Calculated properties

the RPA on formation and cohesion (on r²SCAN's orbitals) predicts that B3PS2 (R3m, no. 160) has a RPA energy of formation ΔEf of -0.48 eV/atom and a RPA cohesive energy of 4.74 eV/atom.